Simulation summary

crystal, functional, remark, result
"interface of YInO₃ with PbTiO₃, (001) orientation, at the in-plane lattice constant of PbTiO₃", a dielectric-dependent hybrid + SOC, -, band offset VBM(YInO₃) − VBM(PbTiO₃) -0.933 eV; calculated Eg(YInO₃) 4.890 eV; calculated Eg(PbTiO₃) 2.467 eV
"interface of BiLuO₃ with SrSn₀.₅Ti₀.₅O₃, (001) orientation, at the in-plane lattice constant of LaScO₃", a dielectric-dependent hybrid + SOC, -, band offset VBM(BiLuO₃) − VBM(SrSn₀.₅Ti₀.₅O₃) 1.245 eV; calculated Eg(BiLuO₃) 3.556 eV; calculated Eg(SrSn₀.₅Ti₀.₅O₃) 4.954 eV
"interface of In₀.₀₆₂₅Al₀.₁₈₇₅Ga₀.₇₅N with Al₀.₀₆₂₅Ga₀.₉₃₇₅N, (0001) orientation, at the in-plane lattice constant of GaN", HSE06 + SOC, this method failed a lab check: barrier for holes, band offset VBM(In₀.₀₆₂₅Al₀.₁₈₇₅Ga₀.₇₅N) − VBM(Al₀.₀₆₂₅Ga₀.₉₃₇₅N) -0.00210 eV
β-Al1.5In0.5O3/β-AlIn0.5Ga0.5O3 on β-Al1.5In0.5O3(001), a dielectric-dependent hybrid + SOC, this method failed a lab check: barrier for holes, band offset VBM(β-Al₁.₅In₀.₅O₃) − VBM(β-AlIn₀.₅Ga₀.₅O₃) -0.309 eV
"interface of BaZr₀.₇₅Sn₀.₂₅O₃ with YLuO₃, (001) orientation, at the in-plane lattice constant of BaZr₀.₇₅Sn₀.₂₅O₃", a dielectric-dependent hybrid + SOC, -, band offset VBM(BaZr₀.₇₅Sn₀.₂₅O₃) − VBM(YLuO₃) -0.694 eV; calculated Eg(BaZr₀.₇₅Sn₀.₂₅O₃) 5.434 eV; calculated Eg(YLuO₃) 6.017 eV
"interface of Ba₀.₅Sr₀.₅HfO₃ with Ba₀.₅Ca₀.₅ZrO₃, (001) orientation, at the in-plane lattice constant of Ba₀.₅Pb₀.₅Zr₀.₅Ti₀.₅O₃", a dielectric-dependent hybrid + SOC, -, band offset VBM(Ba₀.₅Sr₀.₅HfO₃) − VBM(Ba₀.₅Ca₀.₅ZrO₃) 0.021 eV; calculated Eg(Ba₀.₅Sr₀.₅HfO₃) 6.008 eV; calculated Eg(Ba₀.₅Ca₀.₅ZrO₃) 5.551 eV
"interface of BaHf₀.₇₅Ti₀.₂₅O₃ with BaSnO₃, (001) orientation, at the in-plane lattice constant of BaSn₀.₇₅Ge₀.₂₅O₃", a dielectric-dependent hybrid + SOC, -, band offset VBM(BaHf₀.₇₅Ti₀.₂₅O₃) − VBM(BaSnO₃) 0.271 eV; calculated Eg(BaHf₀.₇₅Ti₀.₂₅O₃) 4.50 eV; calculated Eg(BaSnO₃) 3.30 eV
"interface of KTa₀.₇₅Nb₀.₂₅O₃ with Ba₀.₅Pb₀.₅Hf₀.₇₅Ti₀.₂₅O₃, (001) orientation, at the in-plane lattice constant of PrScO₃", a dielectric-dependent hybrid + SOC, -, band offset VBM(KTa₀.₇₅Nb₀.₂₅O₃) − VBM(Ba₀.₅Pb₀.₅Hf₀.₇₅Ti₀.₂₅O₃) -0.561 eV; calculated Eg(KTa₀.₇₅Nb₀.₂₅O₃) 3.356 eV; calculated Eg(Ba₀.₅Pb₀.₅Hf₀.₇₅Ti₀.₂₅O₃) 3.696 eV
"interface of LaAlO₃ with AgTa₀.₅Sb₀.₅O₃, (001) orientation, at the in-plane lattice constant of LSAT", a dielectric-dependent hybrid + SOC, -, band offset VBM(LaAlO₃) − VBM(AgTa₀.₅Sb₀.₅O₃) -0.383 eV; calculated Eg(LaAlO₃) 5.449 eV; calculated Eg(AgTa₀.₅Sb₀.₅O₃) 3.774 eV
"interface of SrZrO₃ with PbZrO₃, (001) orientation, at the in-plane lattice constant of BiSc₀.₂₅In₀.₇₅O₃", a dielectric-dependent hybrid + SOC, -, band offset VBM(SrZrO₃) − VBM(PbZrO₃) -1.327 eV; calculated Eg(SrZrO₃) 5.915 eV; calculated Eg(PbZrO₃) 3.494 eV
InAs0.375P0.625/AlP0.4375Sb0.5625 on InP(001), HSE06 + SOC, -, band offset VBM(InAs₀.₃₇₅P₀.₆₂₅) − VBM(AlP₀.₄₃₇₅Sb₀.₅₆₂₅) -0.173 eV; calculated Eg(InAs₀.₃₇₅P₀.₆₂₅) 0.956 eV; calculated Eg(AlP₀.₄₃₇₅Sb₀.₅₆₂₅) 1.367 eV
Zn0.875Cd0.125Se0.0625Te0.9375/In0.125Al0.875As0.125Sb0.875 on CdSe(110), HSE06 + SOC, -, band offset VBM(Zn₀.₈₇₅Cd₀.₁₂₅Se₀.₀₆₂₅Te₀.₉₃₇₅) − VBM(In₀.₁₂₅Al₀.₈₇₅As₀.₁₂₅Sb₀.₈₇₅) -0.451 eV; calculated Eg(Zn₀.₈₇₅Cd₀.₁₂₅Se₀.₀₆₂₅Te₀.₉₃₇₅) 1.771 eV; calculated Eg(In₀.₁₂₅Al₀.₈₇₅As₀.₁₂₅Sb₀.₈₇₅) 1.414 eV
"interface of BaHf₀.₅Ge₀.₅O₃ with KNbO₃, (001) orientation, at the in-plane lattice constant of KNbO₃", a dielectric-dependent hybrid + SOC, -, band offset VBM(BaHf₀.₅Ge₀.₅O₃) − VBM(KNbO₃) -0.273 eV; calculated Eg(BaHf₀.₅Ge₀.₅O₃) 6.464 eV; calculated Eg(KNbO₃) 2.889 eV
"interface of KTaO₃ with Sr₀.₅Pb₀.₅SnO₃, (001) orientation, at the in-plane lattice constant of KTaO₃", a dielectric-dependent hybrid + SOC, -, band offset VBM(KTaO₃) − VBM(Sr₀.₅Pb₀.₅SnO₃) -0.739 eV; calculated Eg(KTaO₃) 3.775 eV; calculated Eg(Sr₀.₅Pb₀.₅SnO₃) 3.373 eV
"interface of In₀.₀₆₂₅Al₀.₉₃₇₅As with In₀.₅₆₂₅Al₀.₄₃₇₅As₀.₃₇₅P₀.₆₂₅, (110) orientation, at the in-plane lattice constant of GaAs", HSE06 + SOC, -, band offset VBM(In₀.₀₆₂₅Al₀.₉₃₇₅As) − VBM(In₀.₅₆₂₅Al₀.₄₃₇₅As₀.₃₇₅P₀.₆₂₅) -0.117 eV; calculated Eg(In₀.₀₆₂₅Al₀.₉₃₇₅As) 1.897 eV; calculated Eg(In₀.₅₆₂₅Al₀.₄₃₇₅As₀.₃₇₅P₀.₆₂₅) 1.736 eV
"interface of GaN with In₀.₁₂₅Ga₀.₈₇₅N, (0001) orientation, at the in-plane lattice constant of GaN", HSE06 + SOC, this method failed a lab check: barrier for holes, band offset VBM(GaN) − VBM(In₀.₁₂₅Ga₀.₈₇₅N) -0.138 eV
"interface of BaTiO₃ with LaScO₃, (001) orientation, at the in-plane lattice constant of BaTiO₃", a dielectric-dependent hybrid + SOC, -, band offset VBM(BaTiO₃) − VBM(LaScO₃) 0.210 eV; calculated Eg(BaTiO₃) 3.19 eV; calculated Eg(LaScO₃) 6.20 eV
"interface of β-In₀.₅Ga₁.₅O₃ with β-Al₀.₂₅In₀.₂₅Ga₁.₅O₃, (010) orientation, at the in-plane lattice constant of β-In₀.₅Ga₁.₅O₃", a dielectric-dependent hybrid + SOC, this method failed a lab check: barrier for holes, band offset VBM(β-In₀.₅Ga₁.₅O₃) − VBM(β-Al₀.₂₅In₀.₂₅Ga₁.₅O₃) -0.0214 eV
Al0.8125Ga0.1875N/Al0.5Ga0.5N on AlN(0001), HSE06 + SOC, this method failed a lab check: barrier for holes, band offset VBM(Al₀.₈₁₂₅Ga₀.₁₈₇₅N) − VBM(Al₀.₅Ga₀.₅N) -0.363 eV
"interface of SrZr₀.₂₅Ge₀.₇₅O₃ with CaGeO₃, (001) orientation, at the in-plane lattice constant of YGaO₃", a dielectric-dependent hybrid + SOC, -, band offset VBM(SrZr₀.₂₅Ge₀.₇₅O₃) − VBM(CaGeO₃) 0.035 eV; calculated Eg(SrZr₀.₂₅Ge₀.₇₅O₃) 5.046 eV; calculated Eg(CaGeO₃) 4.252 eV
Cd0.1875Zn0.8125O/ZnO on ZnO(10−10), HSE06 + SOC, this method failed a lab check: barrier for holes, band offset VBM(Cd₀.₁₈₇₅Zn₀.₈₁₂₅O) − VBM(ZnO) 0.093 eV